Calculated properties

Formula; Space group; Theory; Bulk elastic modulus [GPa]
Li₂Be₃GeN₄; C2/m; DFT-r2SCAN; 122
LuIn; Pm3̄m; DFT-r2SCAN; 64
Ta₃WC₂; P3m1; DFT-r2SCAN; 286
GdCoZnGa3; Cmcm; r2SCAN+rVV10; 99